{"formula": "Mg2BiAsP2", "sg": "P1", "xc": "WC", "remark": "doubtful: it includes the strain energy of another functional's geometry", "ΔE_mix vs. C2 Mg2AsP3 and C2 Mg2Bi3As [meV per atom]": 20.50}